Simulation summary

DFT-r2SCAN run on TiPt5Zn4 [P4/mmm, no. 123] finished: plasma frequency = 5.06 eV, rms Fermi velocity = 6.51 ×10⁵ m/s, resistivity times mean free path = 13.6 ×10⁻¹⁶ Ω m², lowest plasma frequency = 4.85 eV, highest plasma frequency = 5.17 eV, resistivity times mean free path along best axis = 12.5 ×10⁻¹⁶ Ω m²
r2SCAN with HSE06 band edges run on Y4Al2O9 [P21/c], Si on Al's site, site 4e at 0.22 0.18 0.63, in the growth that favours it most (remark: further charges may be stable) finished: formation energy with Fermi level in mid gap = -1.45 eV
r2SCAN+rVV10 run on C16H15N3O3S [P-1, no. 2] finished: distance to the next valence band = 0.14 eV
HISS run on Ba2TiSnO6 [Fm-3m] (remark: doubtful: the cell and its end members may not have kept one structure) finished: energy of mixing from BaSnO3 and BaTiO3 in the Pm-3m structure = -6.665 meV/atom
r2SCAN with the coupling to phonons run on NiBe2 [Fd-3m, no. 227], spin-orbit: if heavy finished: Sommerfeld coefficient γ in r2SCAN, with any correction for spin-orbit coupling = 6.21 mJ/(mol K²)
DFT-r2SCAN run on Ca2NiPtGa [Imm2, no. 44], at 4.5 gigapascals finished: density of states within about 0.2 eV of the Fermi level = 0.465 states/eV per atom
r2SCAN+rVV10, against HSE06's band edges run on ScSb3Te6 [R-3m, no. 166], Co substituting for Sb (Co_Sb) finished: defect's deepest level, from the nearer band edge = 0.29 eV, peak of the defect's emission = 0.58 eV
DFT-r2SCAN run on B2 MnNi [Pm-3m] finished: magnetisation = 2.25 T, spin polarisation at Fermi level = -40 %
DFT-r2SCAN run on Y6MgSi2S14 [P3] (remark: signs depend on the cell's orientation) finished: ions' part of the Pockels coefficient (r13) = -1.40 pm/V, ions' part of the Pockels coefficient (r33) = 1.00 pm/V, ions' part of the Pockels coefficient (r51) = -0.21 pm/V, ions' part of the Pockels coefficient (r41) = 0.13 pm/V, ions' part of the Pockels coefficient (r22) = 0.05 pm/V, ions' part of the Pockels coefficient (r11) = -0.03 pm/V
DFT-r2SCAN run on Cu2TiF8 [C2/m, no. 12] finished: energy above hull = 47 meV/atom, cohesive energy = 4.39 eV/atom, density = 4.17 g/cm³
DFT-r2SCAN run on ZrMn3P2 [C2/m, no. 12] finished: mean Bader charge (Zr) = 1.62 e, mean Bader charge (Mn) = 0.39 e, mean Bader charge (P) = -1.39 e
DFT-PBEsol run on ordered HgGeSe0.5S0.5 [P2_1/m, no. 11], superlattice, 2/2 stacking finished: volume = 23 Å³ per atom